crystal & symmetry & system & functional & remark & result \\
\hline
C4H6PtS6 & No. 14 & - & r²SCAN+rVV10 & - & shortest C–H distance 1.09 angstrom; distance between nearest carbon atoms 1.50 angstrom; shortest C–S distance 1.67 angstrom; distance between nearest sulfur atoms 2.05 angstrom; shortest Pt–S distance 2.28 angstrom \\
AlPS4 & No. 23 & - & r²SCAN and r²SCAN+rVV10 & - & ε(0) 5.2 \\
Er4Sb3 & No. 220 & - & r²SCAN+rVV10 & - & mean atomic volume 26.3 Å3/atom \\
PdAu2Sn3 & R-3c & - & DFT-r2SCAN & - & volume-normalised absorption cross-section of a small spherical particle in water over 400–700 nm 15 μm²/μm³; volume-normalised absorption cross-section of a small spherical particle in water over 700–1350 nm 3.1 μm²/μm³ \\
Pr2O2Te & No. 139 & Zr_Pr defect & r²SCAN with HSE06 band edges & further charges may be stable & non-4f unpaired-electron count for net charge +1 0.00; non-4f unpaired-electron count for net charge 0 1 \\
WMoRuRh & Pmmm & - & DFT-r2SCAN & - & ρλ along the worst axis 6.60 ×10⁻¹⁶ Ω m² \\
monoclinic YNbO4 & - & Y_i defect & r²SCAN with HSE06 band edges & further charges may be stable & transition level ε(3+/2+) measured from the VBM 3.40 eV; transition level ε(3+/2+) measured down from the CBM 1.84 eV \\
K3Tb2BiTe6 & No. 12 & - & r²SCAN+rVV10 & - & shortest Tb–Te distance 3.11 angstrom; shortest Bi–Te distance 3.14 angstrom; shortest K–Te distance 3.47 angstrom \\
NaLi2PO4 & Pnma & - & DFT-r2SCAN & - & Na rms displacement from equilibrium along a, ⟨u_a²⟩^(1/2), at 298 K 0.145 angstrom; rms vibrational amplitude of Na in the b direction at 298 K 0.091 angstrom; root mean square atomic displacement (Na, ∥ c, 298 K) 0.136 angstrom; Li rms displacement from equilibrium along a, ⟨u_a²⟩^(1/2), at 298 K 0.111 angstrom; rms vibrational amplitude of Li in the b direction at 298 K 0.103 angstrom; root mean square atomic displacement (Li, ∥ c, 298 K) 0.107 angstrom \\
Na2MnRh2S6 & No. 12 & - & r²SCAN shifted to the HSE06 gap & - & long-wavelength limit of the optical refractive index n∞ 3.15; optical dielectric constant 9.95; index of refraction n for 589 nm light 3.21; zero-frequency electronic birefringence Δn(0) 0.741; birefringence at a wavelength of 589 nm 1.215; E_onset (direct absorption, α = 1/μm) 1.53 eV \\
beta-ThCl4 & - & Li_i defect & DD-RSH-CAM & further charges may be stable & transition level ε(+/0) measured from the VBM 6.12 eV; donor ionization energy (+/0) 0.65 eV \\
LaIn2Al & No. 123 & - & DFT-r2SCAN & - & distance between nearest indium atoms 3.28 angstrom; shortest La–Al distance 3.28 angstrom \\
Ca7Si2Bi2 & No. 166 & temperature: 900, bands: hse06, carriers: holes, doping: 19 & AMSET without the carriers' screening of phonons (r²SCAN's bands fitted to HSE06's, with spin-orbit coupling) & - & relative contribution of polar optical phonons to hole scattering in the pure crystal at 900 K 86 %; Fröhlich scattering rate for holes in the pristine material at 900 K 360.5 per ps; electrical conductivity σ computed with AMSET for 10¹⁹ cm⁻³ hole doping at 900 K 3 S/cm \\
ordered AlP0.8Sb0.2 & No. 160 & +1.5% [0001] uniaxial strain & HSE03 & - & calculated band gap 0.33 eV \\
C2H3AgN6O2 & No. 14 & - & r²SCAN+rVV10 & - & repeat distance per layer in the bulk 10.40 angstrom; min. interlayer contact length 2.41 angstrom \\
La2VAlO6 & P4/mmm & - & PBEsol+DMFT & - & maximum long-time d-shell magnetic moment in the paramagnetic phase 1.876 μB; maximum short-time (τ = 0) d-shell moment 2.121 μB \\
Li9NS3 & Pm-3m & - & DFT-r2SCAN & - & position of the strongest infrared absorption band 451 1/cm; integrated molar absorption coefficient of the strongest IR band 2655 km/mol; infrared intensity sum 5655 km/mol; largest ωLO among the polar modes 559 1/cm \\
Sc2NiAl3 & No. 194 & - & DFT-r2SCAN & - & mean atomic volume 16.6 Å3/atom \\
BaCuF4 & No. 140 & - & DFT-r2SCAN & - & CBM effective mass 39.00 mₑ \\
K3NaP2O6F2 & No. 164 & - & DFT-HSE06 & - & optical dielectric constant 2.15; real part of the refractive index 1.47; Δn 0.020; sub-gap reflectivity R 0.036; electronic dipole polarizability 13.8 Å³ per formula unit \\
YCoO3 & No. 62 & - & r²SCAN+U & - & effective LO phonon energy ħω_LO 64 meV \\
LiZrNiGa & F-43m & - & DFT-r2SCAN & - & constant-volume specific heat capacity at 298 K 0.388 J/(g K) \\
Ba2Au4BiSb3 & No. 115 & - & r²SCAN+rVV10 & - & formation enthalpy -0.65 eV atom⁻¹ \\
Ba4GaN & No. 12 & - & r²SCAN+rVV10 & - & EFG asymmetry parameter η at the Ga site 0.90; EFG asymmetry parameter η at the N site 0.65 \\